Computed values

AgCu2 (I4/mmm), neutral Ag vacancy, 27-atom cell, Cu-rich
functional: OFR2
remark: doubtful: it includes the strain energy of another functional's geometry
formation energy: 1.17 eV

BaSe4SrTi (P2_1/m, no. 11), valence-band holes
functional: r²SCAN+SOC
highest power factor over relaxation time (300 K): 15 ×10¹⁰ W/(m K² s)
highest power factor over relaxation time (600 K): 29 ×10¹⁰ W/(m K² s)
highest power factor over relaxation time (900 K): 35 ×10¹⁰ W/(m K² s)

F6FeLiRb2 (Fm-3m, no. 225)
functional: r²SCAN+SOC
magnetic anisotropy constant: -0.040 MJ/m³
magnetic anisotropy energy: -0.034 meV per magnetic atom

PtGa2/GaN(000-1) interface
functional: r²SCAN
interface energy: 1.48 J/m²

V4CuNi3 (Fmm2), +1.5% biaxial strain in the (001) plane
functional: PET-OMAD-S (machine-learned potential)
energy relative to the unstrained cell: 5.625 meV/atom
mean in-plane stress, positive in tension: 5.139 GPa

Ru5CuAl6 (Immm)
functional: r²SCAN
states at the Fermi level per eV per atom of its element (Ru 4d): 0.68
states at the Fermi level per eV per atom of its element (Cu 3d): 0.13
states at the Fermi level per eV per atom of its element (Al 3p): 0.14

Br6GdPu (C2, no. 5)
functional: r²SCAN+rVV10
electron density of states mass: 15 m_e
effective density of conduction states at 300 K: 1.5e+21 per cm³
distance to the next conduction band of its spin: 0.02 eV
distance to the conduction bottom of the other spin: 1.44 eV
hole density of states mass: 21 m_e
effective density of valence states at 300 K: 2.4e+21 per cm³

Al2O6SrTi (R32, no. 155)
functional: r²SCAN
formation energy: -3.12 eV/atom

O12Sr4Ti3Y (Im-3m, no. 229)
functional: r²SCAN
volume: 13.0 Å³/atom

CsF4H5I2O6 (P2_1/c, no. 14)
functional: HSE
computed least direct gap: 5.44 eV
computed band gap with spin-orbit coupling: 5.32 eV
computed least direct gap with spin-orbit coupling: 5.32 eV

Sr4Ti4O11 (Pmm2)
functional: r²SCAN+U
states at the Fermi level: 0.21 per eV per atom

amorphous 81SiO2-10.7Y2O3-8.3P2O5 (mol%)
functional: r²SCAN with HSE06's shift
remark: a learned potential made the glass
computed Tauc gap: 6.823 eV
refractive index at 633 nm: 1.584